{"formula": "NbSe5", "sg": "Cmcm", "xc": "r²SCAN+rVV10", "energy above hull [meV/atom]": 61, "cohesive energy [eV/atom]": 3.86, "states at Fermi level [per eV per atom]": 0.24, "unenhanced Sommerfeld coefficient [mJ/(mol K²)]": 3.42, "density [g/cm³]": 5.42}
{"formula": "Hf3Zr4Co2", "sg": "C2/m, No. 12", "xc": "r2SCAN meta-GGA", "energy above hull [meV/atom]": 135, "cohesive energy [eV/atom]": 5.76, "states at Fermi level [per eV per atom]": 0.94, "unenhanced Sommerfeld coefficient [mJ/(mol K²)]": 19.89, "density [g/cm³]": 9.14, "formation energy with spin-orbit coupling [eV/atom]": -0.065}
{"formula": "Ca2Mg6Zn", "sg": "C2/m, No. 12", "xc": "r2SCAN meta-GGA", "energy above hull [meV/atom]": 73, "cohesive energy [eV/atom]": 1.82, "states at Fermi level [per eV per atom]": 0.48, "unenhanced Sommerfeld coefficient [mJ/(mol K²)]": 10.17, "density [g/cm³]": 2.10}
{"formula": "Pd25Ge9", "sg": "P-3, No. 147", "xc": "r2SCAN meta-GGA", "energy above hull [meV/atom]": 15, "cohesive energy [eV/atom]": 4.48, "states at Fermi level [per eV per atom]": 0.38, "unenhanced Sommerfeld coefficient [mJ/(mol K²)]": 30.6, "density [g/cm³]": 10.88}
{"formula": "Sr2Au5Al5", "sg": "Amm2, No. 38", "xc": "r2SCAN meta-GGA", "energy above hull [meV/atom]": 1, "cohesive energy [eV/atom]": 3.89, "states at Fermi level [per eV per atom]": 0.30, "unenhanced Sommerfeld coefficient [mJ/(mol K²)]": 8.5, "density [g/cm³]": 8.70, "formation energy with spin-orbit coupling [eV/atom]": -0.696}
{"formula": "Cu2Au4Ga", "sg": "I4/mmm", "xc": "r2SCAN meta-GGA", "energy above hull [meV/atom]": 40, "cohesive energy [eV/atom]": 3.53, "states at Fermi level [per eV per atom]": 0.31, "unenhanced Sommerfeld coefficient [mJ/(mol K²)]": 5.18, "density [g/cm³]": 14.17, "formation energy with spin-orbit coupling [eV/atom]": -0.065}
{"formula": "Ce2Ir5B2", "sg": "R-3m, No. 166", "xc": "r2SCAN meta-GGA", "energy above hull [meV/atom]": 0.0, "cohesive energy [eV/atom]": 7.03, "states at Fermi level [per eV per atom]": 0.57, "unenhanced Sommerfeld coefficient [mJ/(mol K²)]": 12.06, "density [g/cm³]": 15.32, "formation energy with spin-orbit coupling [eV/atom]": -0.803}
{"formula": "SnVF2", "sg": "C2/m", "xc": "r²SCAN+U+rVV10", "energy above hull [meV/atom]": 268, "states at Fermi level [per eV per atom]": 0.17, "unenhanced Sommerfeld coefficient [mJ/(mol K²)]": 1.56, "density [g/cm³]": 4.59, "formation energy with spin-orbit coupling [eV/atom]": -1.979}
{"formula": "Ce4C2IBr4", "sg": "C2/m, No. 12", "xc": "r²SCAN+rVV10", "energy above hull [meV/atom]": 1, "cohesive energy [eV/atom]": 5.19, "states at Fermi level [per eV per atom]": 0.15, "unenhanced Sommerfeld coefficient [mJ/(mol K²)]": 4.0, "density [g/cm³]": 5.51, "formation energy with spin-orbit coupling [eV/atom]": -1.530}
{"formula": "Rh3PtGe2", "sg": "Pmc2_1, No. 26", "xc": "r2SCAN meta-GGA", "energy above hull [meV/atom]": 39, "cohesive energy [eV/atom]": 5.41, "states at Fermi level [per eV per atom]": 0.68, "unenhanced Sommerfeld coefficient [mJ/(mol K²)]": 9.60, "density [g/cm³]": 12.61, "formation energy with spin-orbit coupling [eV/atom]": -0.437}
{"formula": "K2ScTiAs2O", "sg": "Immm, No. 71", "xc": "r2SCAN meta-GGA", "energy above hull [meV/atom]": 45, "cohesive energy [eV/atom]": 4.26, "states at Fermi level [per eV per atom]": 0.24, "unenhanced Sommerfeld coefficient [mJ/(mol K²)]": 4.06, "density [g/cm³]": 3.62}
{"formula": "V6Zn", "sg": "R-3", "xc": "r2SCAN meta-GGA", "energy above hull [meV/atom]": 6, "cohesive energy [eV/atom]": 4.24, "states at Fermi level [per eV per atom]": 1.00, "unenhanced Sommerfeld coefficient [mJ/(mol K²)]": 16.59, "density [g/cm³]": 6.52}